## TaTiH3 (P4/nmm), element: H
PET-OMat, harmonic, on a structure that the potential relaxed and DFT didn't results
frequency of the softest zone-centre optic mode with a machine-learning interatomic potential (negative when imaginary): 111 cm^-1
maximum phonon frequency at Γ from a machine-learned interatomic potential (no NAC): 1344 cm^-1
lowest phonon frequency at cell-doubling wavevectors from a machine-learning potential (negative if imaginary): 29 cm^-1
wavenumber of the largest imaginary mode from a machine-learned force field (written as negative, 0 if absent): 0 cm^-1
MLIP maximum phonon frequency: 1344 cm^-1
⟨ω_ph⟩ (ML potential): 791 cm^-1

## NaRb2As (Cmcm), element: Na
PET-OMAD, harmonic (on a structure that the potential relaxed and DFT didn't) results
frequency of the softest zone-centre optic mode with a machine-learning interatomic potential (negative when imaginary): 47 cm^-1
maximum phonon frequency at Γ from a machine-learned interatomic potential (no NAC): 247 cm^-1
lowest phonon frequency at cell-doubling wavevectors from a machine-learning potential (negative if imaginary): 24 cm^-1
wavenumber of the largest imaginary mode from a machine-learned force field (written as negative, 0 if absent): 0 cm^-1
MLIP maximum phonon frequency: 250 cm^-1
⟨ω_ph⟩ (ML potential): 86 cm^-1

## Sn3Mg5Sr (P4/mmm), element: Sr
a learned potential, harmonic, on a structure that the potential relaxed and DFT didn't results
frequency of the softest zone-centre optic mode with a machine-learning interatomic potential (negative when imaginary): 60 cm^-1
maximum phonon frequency at Γ from a machine-learned interatomic potential (no NAC): 267 cm^-1
lowest phonon frequency at cell-doubling wavevectors from a machine-learning potential (negative if imaginary): 24 cm^-1
wavenumber of the largest imaginary mode from a machine-learned force field (written as negative, 0 if absent): 0 cm^-1
MLIP maximum phonon frequency: 291 cm^-1
⟨ω_ph⟩ (ML potential): 140 cm^-1

## Bi2Ag3NaO6 (P6322)
a learned potential, harmonic, on a structure that the potential relaxed and DFT didn't results
frequency of the softest zone-centre optic mode with a machine-learning interatomic potential (negative when imaginary): -27 cm^-1
maximum phonon frequency at Γ from a machine-learned interatomic potential (no NAC): 650 cm^-1
lowest phonon frequency at cell-doubling wavevectors from a machine-learning potential (negative if imaginary): -26 cm^-1
wavenumber of the largest imaginary mode from a machine-learned force field (written as negative, 0 if absent): -27 cm^-1
MLIP maximum phonon frequency: 650 cm^-1